{"formula": "rocksalt YbSe", "sg": "Fm-3m", "xc": "r²SCAN+rVV10", "average Bader volume of Yb [Å³]": 16.2, "average Bader volume of Se [Å³]": 32.1}
{"formula": "Ta4Pd2N", "sg": "Fd-3m", "xc": "DFT (r2SCAN)", "average Bader volume of Ta [Å³]": 14.8, "average Bader volume of Pd [Å³]": 17.7, "average Bader volume of N [Å³]": 10.4}
{"formula": "ordered K1.5Na0.5CeS3", "sg": "C2/m", "xc": "r²SCAN+rVV10", "average Bader volume of K [Å³]": 21.1, "average Bader volume of Na [Å³]": 9.6, "average Bader volume of Ce [Å³]": 18.6, "average Bader volume of S [Å³]": 34.6}
{"formula": "Hg3CuS4", "sg": "Pmn2_1", "xc": "DFT (r2SCAN)", "average Bader volume of Cu [Å³]": 13.5, "average Bader volume of Hg [Å³]": 24.7, "average Bader volume of S [Å³]": 25.0}